Calculations on Cd3AsI2Br (space group Pm) with r2SCAN + spin-orbit coupling yield an electronic band gap at the r2SCAN+SOC level of 1.41 eV.
Calculations on VMn2 (space group I4/mmm) with DFT-r2SCAN yield a cell volume per atom of 14.0 Å³ per atom.
Calculations on W2Si (space group Fddd) with DFT-PBEsol yield a heat of formation of -0.21 eV/atom.
Calculations on a (10-10)-oriented Al6ZrSc2 surface (space group P6/mmm) (13.3 Å thin film) with DFT-PBEsol yield an electron work function of 4.30 eV.
Calculations on PdBaSi2Ge (space group Fmm2) with DFT-r2SCAN yield a cell volume per atom of 20.7 Å³ per atom.
With DFT-r2SCAN, we obtain for MgTe (space group R3m) a lowest zone-center optical phonon frequency (negative if imaginary) of 37.70 1/cm, an orientation-averaged phonon thermal conductivity at 300 K of 14.64 W m-1 K-1, a κL perpendicular to c at 300 K of 14.66 W m-1 K-1, a c-axis lattice thermal conductivity at 300 K of 14.58 W m-1 K-1 and an orientation-averaged phonon thermal conductivity at 300 K for isotopically pure material of 15.49 W m-1 K-1.
Calculations on Zr2La2O5Te2 (space group I4/mmm) (external pressure of 6 GPa) with DFT-HSE06 yield a ΔV/V0 of -9.098 %.
With DFT-r2SCAN, we obtain for InBa2F8 (space group C2/m) a saturation magnetization of 0.070 T.
Calculations on Mo (for T = 600 K) with DFT-r2SCAN yield a phonon frequency at which cumulative κ_lat reaches 50% of the total of 148 1/cm and a phonon frequency at which cumulative κ_lat reaches 90% of the total of 212 1/cm.
With r2SCAN+rVV10, we obtain for cubic trimolybdenum silicide (110) covered by bcc sodium (110) a work of separation of 1.43 J m-2, a closest atomic contact across the interface of 3.07 Å and a work function of the film minus that of the substrate of -1.03 eV.
With DFT-HSE06, we obtain for a neutral oxygen vacancy defect (Vac(O)) (site 1 of 7) in Zr6Ba2O13 (space group C2/m) (42-atom supercell, referenced to the pure elements) (remark: doubtful: it includes the strain energy of another functional's geometry) a formation energy E_f of 5.95 eV.
With DFT-PBEsol, we obtain for BiCd2Ag3O6 (space group C2/m) (under biaxial strain of -2% in the (010) plane) a DOS near EF (about ±0.4 eV) of 0.233 states/eV per atom, a strain-induced change in total energy of 8.019 meV/atom and a direction-averaged in-plane stress σip (positive for tension) of -4.168 GPa.
Calculations on an oxygen dopant on a tellurium site (O(Te)) in Ga2InTe3 (space group C2/m) (crystallographic site 4i, (x, y, z) = (0.47, 0, 0.68)) with r2SCAN+rVV10 with HSE06 band edges (remark: further charges may be stable) yield a trap level Et − Ev (0/2-) of 1.40 eV and a trap depth Ec − Et (0/2-) of 0.22 eV.
With r2SCAN+rVV10 with HSE06 band edges, we obtain for rock-salt lithium iodide (110)/cubic titanium nickel tin (110) a valence band step from the substrate to the film of -2.59 eV and a conduction band step from the substrate to the film of 1.78 eV.
Calculations on Ti2KCl7 (space group P2_1/m) with r2SCAN+U+rVV10 yield a heat of formation of -1.98 eV/atom.
With r2SCAN+rVV10, we obtain for CdSb (space group Pbca) a second-order elastic constant C11 of 73.7 GPa, a second-order elastic constant C12 of 37.2 GPa, a second-order elastic constant C13 of 32.3 GPa, a second-order elastic constant C22 of 86.5 GPa, a second-order elastic constant C23 of 34.5 GPa and a second-order elastic constant C33 of 78.4 GPa.